Computed values

Q: What does HSE06 give for a (100) slab of Pd2NiF8 [C2/m, monoclinic] (4.5 Å thick film) (remark: not the ground state)?
A: The electronic DOS in a window of about ±0.2 eV centered on the Fermi energy is 0.142 states/eV per atom, the spin polarisation of the electronic states near the Fermi level is -94.83 % and the highest spin moment of any atom is 0.950 μB.

Q: What does HSE12s give for Ta2V3 [Fmmm]?
A: The electronic DOS in a window of about ±0.2 eV centered on the Fermi energy is 0.981 states/eV per atom.

Task: estimate the r²SCAN+rVV10 result for ScSi [Pnma, orthorhombic].
Answer: electronic DOS in a window of about ±0.2 eV centered on the Fermi energy 0.455 states/eV per atom

Task: estimate the r²SCAN result for BiTe [Fm-3m, cubic].
Answer: electronic DOS in a window of about ±0.2 eV centered on the Fermi energy 0.801 states/eV per atom and average vF 11.97 10⁵ m/s